Calculated properties

With r2SCAN, we obtain for CaTi(BO3)2 [R-3, #148] a vibrational contribution to the entropy at 50 K of 5 J/(mol K), a vibrational contribution to the entropy at 100 K of 27 J/(mol K), a vibrational contribution to the entropy at 200 K of 87 J/(mol K), a vibrational contribution to the entropy at 298 K of 143 J/(mol K), a vibrational contribution to the entropy at 600 K of 273 J/(mol K) and a vibrational contribution to the entropy at 1000 K of 387 J/(mol K).